Calculations on MgPb2SSeTe (No. 8) with DFT (PBEsol) (remark: without LO-TO splitting) yield a highest phonon wavenumber at q = 0 (without LO–TO splitting) of 242 1/cm.